Calculations on monoclinic U2Pu3O10 [C2/m] with r2SCAN+U yield a distance to the convex hull of 5 meV/atom and a D_calc of 11.34 g/cm3.

With DFT-r2SCAN, we obtain for a neutral vacant Y site in hexagonal YPdIn [P-62m] (Y-rich) a formation energy of the unrelaxed defect of 3.51 eV and a change in net magnetic moment of 0.0 μB.

Calculations on holes in cubic YPd2Sb [Fm-3m] with r2SCAN + SOC (remark: The undoped crystal's own electrons and holes change the coefficient by 10 μV/K or more up to 10²¹ per cm³ at 300 K, up to 10²¹ at 600 K and up to 10²¹ at 900 K, and the second set's often at heavier doping and lower temperature too. Those values, of which some even have their sign reversed, hang on the overlap, and on giving electrons and holes the same relaxation time. HSE06 gives these bands no gap) yield a Seebeck coefficient at 600 K and a carrier concentration of 1e+18 cm⁻³ of -12 μV K⁻¹, a Seebeck coefficient at 600 K and a carrier concentration of 1e+19 cm⁻³ of -12 μV K⁻¹, a Seebeck coefficient at 600 K and a carrier concentration of 1e+20 cm⁻³ of -12 μV K⁻¹ and a Seebeck coefficient at 600 K and a carrier concentration of 1e+21 cm⁻³ of -14 μV K⁻¹.

With DFT-r2SCAN, we obtain for rhombohedral NaLi3FeH6 [R-3m] a zz component of the Na electric-field-gradient tensor in its principal axis system of -2.67 ×10²¹ V/m², an asymmetry parameter η of the Na EFG tensor of 0.00, an abs(CQ) for Na of 6.70 MHz, a highest ν_NQR(Na) of 3.35 MHz, a zz component of the Li electric-field-gradient tensor in its principal axis system of -0.35 ×10²¹ V/m² and an asymmetry parameter η of the Li EFG tensor of 0.27.

With DFT-r2SCAN, we obtain for orthorhombic Ni5Pt6Ga [Immm] a formation energy per atom of -0.24 eV atom⁻¹.

With r2SCAN with HSE06 band edges, we obtain for Al substituting for Mg in clinopyroxene MgGeO3 [C2/c] (Wyckoff site 4e at 0, 0.09, 0.25, growth conditions giving the lowest defect formation energy) (remark: further charges may be stable) a formation energy at the VBM for charge state +1 of -2.76 eV.

With DFT-r2SCAN, we obtain for TiCu5Sn2 [P4/mmm] an unscreened Drude ħω_p of 4.60 eV, a smallest principal Drude plasma energy ħω_p of 3.69 eV, a lowest bulk plasmon energy of 14.56 eV, a LSPR quality factor −ε′/ε″ (λ = 633 nm) of 0.01, a total solar absorptance of an opaque surface of 41 % and a luminous transmittance of a 10 nm thick film of 18 %.

Calculations on monoclinic BiSn4S7 [Cm] with r2SCAN+rVV10 yield an elastic constant C46 of -3.9 GPa.

With HSE06 + SOC, we obtain for conduction-band electrons in luzonite-type In0.25Ga0.75N a peak relaxation-time-normalized power factor at room temperature of 1.6 ×10¹⁰ W/(m K² s), a peak relaxation-time-normalized power factor at 600 K of 4.5 ×10¹⁰ W/(m K² s) and a peak relaxation-time-normalized power factor at 900 K of 8.0 ×10¹⁰ W/(m K² s).

With r2SCAN+rVV10, we obtain for Ba2OS [Pmn21] an elastic constant C11 of 96.7 GPa, an elastic constant C12 of 40.9 GPa, an elastic constant C13 of 29.9 GPa, an elastic constant C22 of 99.9 GPa, an elastic constant C23 of 34.5 GPa and an elastic constant C33 of 77.0 GPa.

With r2SCAN+rVV10, we obtain for melt-quenched amorphous (Ga2O3)0.55(MgO)0.45 (remark: a learned potential made the glass) a k_min(300 K) in the Cahill-Pohl model of 1.1 W/(m K), a Cahill minimum lattice thermal conductivity κ_min at high temperature of 1.3 W/(m K), a longitudinal sound speed cL of 5.87 km/s and a vT of 3.13 km/s.

Calculations on rhombohedral La2Rh3Ge [R-3m] with DFT-r2SCAN yield a volume-normalized absorption cross section of a small nanosphere in water (400–700 nm) of 14 μm²/μm³ and a volume-normalized absorption cross section of a small nanosphere in water (700–1350 nm) of 4.7 μm²/μm³.